First-principles data

compound & functional & high-frequency relative permittivity & RI & optical birefringence & reflectance R (hν < E_g) & electronic polarisability [Å³ per formula unit] & experiment \\
\hline
hexagonal cesium nickel fluoride & HSE06 & 2.25 & 1.50 & 0.036 & 0.040 & 6.19 & refractive index 1.5102 (at 589 nm, greatest principal value) \\